First-principles data

When monoclinic AlZnAgSe3 (space group Cm, no. 8) is calculated with MACE-MPA-0 (machine-learned potential), the unit-cell volume (12 atoms) is 298.4 Å³ and the volume per atom is 24.87 Å³.

When AgCuIn (space group I4mm) is calculated with PET-OMAD-S (machine-learned potential), the unit-cell volume (Z = 2) is 98.74 Å³.

We ran SCAN on cubic KB6 (potassium hexaboride) (space group Pm-3m, no. 221) and found that its volume of the unit cell is 73.99 Å³ and its number of atoms in the cell is 7.

We ran GGA-PBE on LiBe2BS4 (space group Pmn21) and found that its volume of the unit cell is 236.3 Å³ and its number of atoms in the cell is 16.

We ran r²SCAN on PbCd2Se2Te (space group P3m1) and found that its unit-cell volume (Z = 1) is 160.3 Å³.

When cubic ScAgCs2Cl6 (space group Fm-3m, no. 225) is calculated with r2SCAN+rVV10, the cell volume (40 atoms) is 1117 Å³.

When orthorhombic Sc3SiSe2 (space group Immm, no. 71) is calculated with r²SCAN, the cell volume is 246.0 Å³, the number of atoms in the cell is 12 and the volume per atom is 20.50 Å³.

We ran GGA-PBE on CsCl-type zirconium cobalt and found that its unit cell volume is 32.59 Å³ and its number of atoms in the cell is 2.

When cubic Al7GaP8 (space group F-43m, no. 216) is calculated with r2SCAN+rVV10, the unit cell volume is 1303 Å³ and the number of atoms in the cell is 64.

When orthorhombic GaY (space group Cmcm, no. 63) is calculated with GGA-PBEsol, the unit cell volume (8 atoms) is 185.4 Å³ and the volume per atom is 23.18 Å³.

We ran vdW-DF-cx on tetragonal Ga2Y3Mg (space group P4/mmm, no. 123) and found that its cell volume V is 140.6 Å³ and its number of atoms in the cell is 6.

When HgBeF4 (space group Ama2) is calculated with r²SCAN, the unit cell volume is 294.5 Å³ and the number of formula units Z is 4.

We ran GGA-PBEsol on tetragonal V5Sb4 (space group I4/m, no. 87) and found that its volume of the unit cell is 321.7 Å³ and its number of formula units Z is 2.

When trigonal AlWTiC (space group P-3m1, no. 164) is calculated with optB86b-vdW, the unit cell volume (Z = 2) is 107.4 Å³ and the volume per atom is 13.43 Å³.

We ran PET-OMAD-S+D3(BJ) (machine-learned potential) on monoclinic Al2ScGaB2N6 (space group Cm, no. 8) and found that its unit cell volume is 223.8 Å³, its number of atoms in the cell is 24 and its volume per atom is 9.325 Å³.

We ran GGA-PBEsol on cubic NiMn7 (space group Im-3m, no. 229) and found that its unit-cell volume is 167.3 Å³, its number of formula units Z is 2 and its volume per atom is 10.46 Å³.

We ran PET-OMAD-S+D3(BJ) (machine-learned potential) on AuI (space group F-43m) and found that its unit cell volume is 249.9 Å³, its number of atoms in the cell is 8 and its volume per atom is 31.23 Å³.

When tetragonal TiCu4S4 (space group I-42m, no. 121) is calculated with HSE, the conventional cell volume (18 atoms) is 318.8 Å³ and the volume per atom is 17.71 Å³.

We ran rev-vdW-DF2 on Sn4S5Se2Te (space group P3m1) and found that its unit cell volume is 298.2 Å³ and its number of atoms in the cell is 12.

When Bi2MnHfS6 (space group C2/m) is calculated with r2SCAN+rVV10, the unit cell volume (20 atoms) is 436.8 Å³.

When Bi4SnTe7 (space group P-3m1) is calculated with HSE06+D3, the cell volume (Z = 1) is 384.4 Å³ and the volume per atom is 32.03 Å³.

We ran r2SCAN+rVV10 on TlGaSe2 (space group I4/mcm) and found that its volume of the conventional unit cell is 413.4 Å³, its number of formula units Z is 4 and its volume per atom is 25.84 Å³.

We ran optB88-vdW on orthorhombic BaNaP3O9 (space group P2_12_12_1, no. 19) and found that its unit cell volume is 784.0 Å³ and its number of atoms in the cell is 56.

When cubic Cu6Si2N (space group Fm-3m, no. 225) is calculated with GGA-PBEsol, the unit-cell volume is 418.8 Å³ and the number of formula units Z is 4.

When rhombohedral Pb4SSe3 (space group R-3m, no. 166) is calculated with r2SCAN50+SOC, the volume of the conventional unit cell (hexagonal axes) is 674.4 Å³ and the number of atoms in the cell is 24.

We ran HSEsol on Cu2O (space group Cmcm) and found that its unit cell volume is 158.1 Å³ and its number of formula units Z is 4.

We ran r²SCAN on monoclinic AlGa3B2N6 (space group Cm, no. 8) and found that its conventional cell volume is 312.0 Å³ and its number of formula units Z is 2.

We ran LAK on tetragonal Cd3HgTe4 (space group I-42m, no. 121) and found that its unit cell volume is 601.9 Å³ and its number of atoms in the cell is 16.

We ran rev-vdW-DF2 on tetragonal GeH2 (germylene) (space group P4_32_12, no. 96) and found that its volume of the conventional unit cell (12 atoms) is 153.4 Å³ and its volume per atom is 12.78 Å³.

We ran MACE-MPA-0 (machine-learned potential) on HfNb5N6 (space group P-6m2) and found that its cell volume (12 atoms) is 131.5 Å³.

When tetragonal Ga8InFr3 (space group I-4m2, no. 119) is calculated with r²SCAN, the volume of the unit cell is 677.8 Å³, the number of atoms in the cell is 24 and the volume per atom is 28.24 Å³.

When monoclinic Cr2MnNa2O6 (space group C2/m, no. 12) is calculated with r2SCAN+U, the cell volume V (22 atoms) is 239.4 Å³.